First-principles data

Sc$_{3}$Zn (space group Pm$\bar{3}$m); DFT-r2SCAN; conventional cell volume (Z = 1): 84.80 Å³